Calculated properties

According to r²SCAN+rVV10, C12H13NO5 (space group P2_1, No. 4) has a H–O nearest-neighbor distance of 0.99 Å, a C–H nearest-neighbor distance of 1.08 Å, a C–O nearest-neighbor distance of 1.21 Å, a C–N nearest-neighbor distance of 1.34 Å and a NN C–C separation of 1.39 Å. According to r²SCAN, Zr2O(AsO4)2 (space group Cmce, No. 64) has an As–O nearest-neighbor distance of 1.65 Å and a Zr–O nearest-neighbor distance of 1.95 Å.